Computed values

Within DFT (r2SCAN), Pd2CuAu3In3 (P-62m) is found to have a 5s-projected electron count per In site in the occupied bands of 1.1, a centre of gravity of the occupied In 5s states with respect to the Fermi energy of -6.49 eV, a 5p-projected electron count per In site in the occupied bands of 2.3 and a centre of gravity of the occupied In 5p states with respect to the Fermi energy of -4.01 eV.

Within PET-OMat-S (machine-learned potential), Cu2In3 (P-3m1) is found to have a bulk modulus B0 of 59 GPa.

NiTi2NbN5 (P2_1) was studied in DFT (r2SCAN), where its density equals 5.90 g/cm3, its signed distance to the hull of all other phases (positive above) equals 160 meV/atom and its cohesive energy equals 5.98 eV per atom.

The (10-12) surface of YCo3GeB (P6/mmm) was studied in DFT (r2SCAN), where its WF equals 4.30 eV.

Within r2SCAN+rVV10, La4GaPS2 (P2/m) is found to have a stiffness matrix element C46 of 21.2 GPa.

Within r2SCAN+SOC, Cd2ZnTe3 (Cc) is found to have a thermopower of the undoped material at 600 K assuming DOS-proportional scattering of -934 uV/K and a thermopower of the undoped material at 900 K assuming DOS-proportional scattering of -621 uV/K.

Within DFT (r2SCAN), Ti3Ni7P4 (C2/m) is found to have a ħω_p (intraband, unscreened) of 2.08 eV, a lowest principal unscreened plasma frequency of 1.78 eV, a lowest plasmon energy of 20.66 eV, a solar energy absorption of an opaque layer of 45 %, a visible transmittance T_vis at a film thickness of 10 nm of 21 % and a hyperbolic bandwidth of 0.00 eV.

Within DFT (r2SCAN), Ni3In (Pmmn) is found to have a distance between nearest nickel atoms of 2.47 angstrom and a minimum nickel–indium bond distance d_min of 2.62 angstrom.

Within r2SCAN+U, Ba2MnNbO6 (C2/c) (at T = 300 K) is found to have a heat-carrier mean free path (median) of 58 nm, a median speed of heat-carrying phonons of 3.2 km s⁻¹ and a thermal-conductivity-weighted median phonon lifetime of 16 ps.

Within r2SCAN+rVV10, YZrSb (P4/nmm) is found to have an imaginary part of the dielectric constant due to interband transitions at 3 eV of 12 and an imaginary part of the dielectric constant due to interband transitions at 5 eV of 8.2.

CaGdSeS (P4mm) was studied in SevenNet-0 (machine-learned potential) (remark: not the ground state; without LO-TO splitting), where its top zone-centre optical mode equals 248 1/cm.

ZnVF5 (P2_1/c) was studied in r2SCAN+U, where its mean-field ordering temperature equals 2.0 K and its Weiss temperature equals 2.0 K.

Within r2SCAN+SOC, MnGa2S4 (Pm) is found to have a magnetic anisotropy energy density of 0.049 MJ/m³ and a magnetocrystalline anisotropy (MCA) of 0.047 meV per magnetic atom.

Within DFT (r2SCAN), MoNi3 (Pmmm) is found to have a heat of formation of 0.04 eV per atom.

double perovskite LiLa2NbO6 ([001], [010] shear strain component = +4.5%) was studied in PET-OMAD-S+D3(BJ) (machine-learned potential) (remark: without LO-TO splitting), where its top zone-centre optical mode equals 681 1/cm.

Within DFT (PBEsol), Ca3SnGe2Te6 (P1) is found to have a computed bandgap energy of 0.72 eV.

C12H14CoN4O6 (P-1) was studied in r2SCAN+rVV10, where its CBM effective mass equals 1.70 mₑ.

ReB2 (P6_3/mmc) was studied in DFT (r2SCAN) (remark: without LO-TO splitting), where its top zone-centre optical mode equals 831 1/cm.

As measured, Si0.5Ge0.5 (alloy, amorphous) has an optical gap of 1.45 eV (film, hydrogenated a-Si,Ge:H, about 50 at.% Ge, glow discharge, Tauc plot). Within DFT-LDA, SiGe (P-3m1) (remark: doubtful: the gap is so narrow that the bands may be crossed or inverted) is found to have a computed bandgap energy of 0.07 eV.

Within r2SCAN+rVV10, C16H24CoN2O14S2 (P-1) is found to have an E_hull of 266 meV/atom, a cohesive energy of 4.57 eV per atom and a density of 1.76 g/cm3.

Within r2SCAN+U, NaFePO4 (Pnma) is found to have a Weiss temperature of -8.9 K.

AgBi2InS5 (Cmc2_1) was studied in HSE06+SOC, where its intrinsic Seebeck coefficient at 900 K equals -241 uV/K.

AgFeF4 (Cmcm) was studied in r2SCAN+U, where its average spin moment ms per Fe site including the moments it induces equals 5 μB.

InSe(0001) [P-6m2] with a tetragonal HfSiS(001) overlayer was studied in r2SCAN+rVV10 (remark: this method failed a lab check: work of separation), where its work of interfacial separation equals 0.30 J/m^2.

Within r2SCAN+rVV10, Sr3GaP3 (Cmce) (at 300 K) is found to have a heat-carrier mean free path (median) of 56 nm, a median speed of heat-carrying phonons of 2.5 km s⁻¹ and a thermal-conductivity-weighted median phonon lifetime of 19 ps.

Within hybrid DFT (HSE06), Sc2SiAl (Pmma) is found to have a computed bandgap energy of 0.00 eV.

FeCoIrZn (F-43m) was studied in DFT (r2SCAN), where its absorption cross section per particle volume (C_abs/V) for a small sphere immersed in water, 400 to 700 nm equals 10 μm²/μm³ and its absorption cross section per particle volume (C_abs/V) for a small sphere immersed in water, 700 to 1350 nm equals 4.6 μm²/μm³.

ScNb3O6 (P-62m) was studied in hybrid DFT (HSE06) (remark: without LO-TO splitting), where its top zone-centre optical mode equals 681 1/cm.

Ba3AlP3 (Cmce) was studied in r2SCAN+rVV10, where its magnetic moment equals 0.00 Bohr magnetons per atom.

LaPdAs (P6_3/mmc) was studied in r2SCAN+SOC (remark: The undoped crystal's own electrons and holes change the coefficient by 10 μV/K or more up to 10²⁰ per cm³ at 300 K, up to 10²⁰ at 600 K and up to 10²⁰ at 900 K, and the second set's often at heavier doping and lower temperature too. Those values, of which some even have their sign reversed, hang on the overlap, and on giving electrons and holes the same relaxation time. r2SCAN can close a real gap. HSE06 gives these bands no gap), where its intrinsic carrier concentration at 300 K equals 1.7e+20 cm⁻³, its intrinsic carrier concentration at 600 K equals 2.4e+20 cm⁻³ and its intrinsic carrier concentration at 900 K equals 3.4e+20 cm⁻³.

Within DFT (PBEsol), LiAgMgSiSe3Te (P1) (remark: without LO-TO splitting) is found to have a top zone-centre optical mode of 412 1/cm.

the InP(110)/ScSn2 interface was studied in r2SCAN with HSE06 band edges (remark: this method failed its lab check), where its n-type Schottky barrier equals 0.06 eV and its p-type Schottky barrier equals 1.28 eV.